First-principles data

According to DFT-r2SCAN, LaYO2 (P4mm) has a density of 4.54 g/cm³, an energy above the convex hull of competing phases of 73 meV/atom, an energy of cohesion of 6.55 eV/atom and a DOS at E_F of 0.26 per eV per atom.
At the r2SCAN+rVV10 level, GaUI6 (C2/m) shows an in-plane electron effective mass of 1.4 mₑ, an electron density-of-states effective mass of 3.4 mₑ, a CB effective density of states at 300 K of 1.5e+20 cm^-3, a ΔE to next CB (same spin) of 0.16 eV, an effective hole mass of 2.3 mₑ and an in-plane hole effective mass of 1.7 mₑ.
According to r2SCAN with HSE06 band edges, a Vac_{Sr} center in ordered Ba0.5Sr0.5O (R-3m) (remark: further charges may be stable) has a full width at half maximum of the emission band at 300 K for electron capture at charge -1 of 0.50 eV.
At the r2SCAN+rVV10 level, KLaSiSe4 (P21) shows an incompressibility of 24 GPa.
According to DFT-PBEsol, Co2PdPt5 (I4/mmm) has a lowest zone-centre optic mode frequency (negative when imaginary) of 60.99 1/cm.
According to DFT-r2SCAN, CrFe5Al2 (I4/mmm) has a magnetic moment per atom of 1.21 Bohr magnetons per atom.
According to DFT-r2SCAN, Ti3Bi (Cmcm) has a ⟨V_Bader⟩(Ti) of 14.9 Å³ and a ⟨V_Bader⟩(Bi) of 30.5 Å³.
At the r2SCAN+rVV10 level, wurtzite-stannite Li2CdGeS4 shows a lattice thermal conductivity along the a axis at 300 K from the Boltzmann transport equation with r2SCAN of 6.16 W/mK, a b-axis lattice thermal conductivity at 300 K from the Boltzmann transport equation with r2SCAN of 3.31 W/mK, a phonon thermal conductivity along the c axis at 300 K from r2SCAN Boltzmann transport calculations of 4.83 W/mK, a κ-weighted median phonon MFP (r2SCAN, BTE, 300 K) of 110.3 nm, an isotope-pure κ_ph at T = 300 K, averaged over directions (BTE, r2SCAN) of 4.88 W/mK and a relative weight of four-phonon processes in the scattering of heat-conducting phonons at 300 K (r2SCAN Boltzmann transport) of 11.0 %.
At the r2SCAN+rVV10 level, I4/m Nb4N5(100) on P-3m1 SrZn2P2(0001) shows a closest atomic contact across the interface of 2.08 Å and an interface dipole Δ of -0.92 eV.
At the r2SCAN+rVV10 with HSE06 band edges level, F-43m ZnTe(110) on F-43m InAs(110) shows a valence band offset E_v(ZnTe) − E_v(InAs) of -0.145 eV and a conduction band offset E_c(ZnTe) − E_c(InAs) of 1.60 eV.
According to PET-OMAD-S (machine-learned potential), RbAlPH (P63mc) (-3% (0001) biaxial strain) has a lowest zone-centre optic mode frequency (negative when imaginary) of 62.45 1/cm.
According to DFT-r2SCAN, Co2Rh4Pt3 (C2/m) has an E_f of -0.04 eV/atom.
According to r2SCAN+rVV10, CaYAgSe3 (P21/m) has a B/G of 2.44, a v_l of 3.91 km s⁻¹, a speed of sound (transverse waves) of 2.01 km s⁻¹, an average acoustic velocity of 2.25 km s⁻¹, a characteristic Debye temperature Θ of 231 K and an amorphous limit of the lattice thermal conductivity of 0.52 W/mK.
According to r2SCAN+U+rVV10, MnV5I12 (C2/m) has a calculated VBM–CBM gap of 2.68 eV.
According to MACE-MPA-0 (machine-learned potential), TaSi2C3 (P3m1) (ε = +2% along [0001], all other strain components zero) has a lowest zone-centre optic mode frequency (negative when imaginary) of 111.9 1/cm.
At the r2SCAN shifted to the HSE06 gap level, Ca2AgWO6 (P21/c) shows a calculated absorption onset relative to the band gap of 0.10 eV, a photon energy at which the direct absorption coefficient reaches 10 μm⁻¹ of 1.69 eV, a direct-transition absorption coefficient α(589 nm) of 31 per μm and a theoretical maximum power conversion efficiency of a 0.5 μm thick solar cell from direct absorption of 27.9 %.
At the DFT-r2SCAN level, LiHfPd6 (P4/mmm) shows an average QTAIM charge of Li of 0.87 e, an average QTAIM charge of Hf of 1.87 e and an average QTAIM charge of Pd of -0.46 e.
According to r2SCAN+rVV10, CsScCl3 (P63/mmc) has a product of resistivity and electron mean free path along the least favourable axis of 134 ×10⁻¹⁶ Ω m² and a degree of transport spin polarisation of 23 %.
At the TASK level, Rh3Pt (P4/mmm) shows a DOS within ~0.2 eV of E_F of 1.274 states/eV per atom and a mean magnitude of the group velocity on the Fermi surface of 4.314 10⁵ m/s.
At the r2SCAN+rVV10 level, AgGe2SbTe4 (Fmm2) shows a −ε′/ε″ (633 nm) of 0.15, a solar absorptance α_s (opaque) of 35 %, a daylight transmission at 10 nm thickness of 11 %, an energy width ΔE of the hyperbolic window of 0.00 eV and an average interband ε₂ between 800 and 2500 nm of 35.
According to r2SCAN + SOC, CB electrons in Ca2Bi2O2Se3 (C2/m) (remark: The undoped crystal's own electrons and holes change the coefficient by 10 μV/K or more up to 10¹⁹ per cm³ at 900 K, and the second set's often at heavier doping and lower temperature too. Those values hang on the gap, and on giving electrons and holes the same relaxation time. r2SCAN usually makes a gap too narrow. HSE06 gives these bands a gap of 0.97 eV) has a thermoelectric power at 300 K and a carrier density of 1e+18 cm⁻³ of -541 μV/K, a thermoelectric power at 300 K and a carrier density of 1e+19 cm⁻³ of -349 μV/K, a thermoelectric power at 300 K and a carrier density of 1e+20 cm⁻³ of -184 μV/K and a thermoelectric power at 300 K and a carrier density of 1e+21 cm⁻³ of -62 μV/K.
At the HSE06+D3(BJ) level, NbPt2S4Te2 (C2/m) (in the unit cell of VPt2S4Te2) shows a DOS within ~0.2 eV of E_F of 0.197 states/eV per atom.
At the r2SCAN, against HSE06's band edges level, a H_{i} center in Si2ON2 (Cmc21) shows a position of the defect's donor level below E_CBM of 2.75 eV, an acceptor ionisation energy (E_A − E_V) of 3.86 eV, a deepest defect level measured from the nearest band edge of 2.75 eV and a H⁺ interstitial formation energy at the top of the valence band (chemical potential from H2 gas) of -1.12 eV.
According to DFT-r2SCAN, TmPtAl (Pnma) has an elastic constant C44 of 73.8 GPa, an elastic constant C55 of 21.9 GPa and an elastic constant C66 of 43.1 GPa.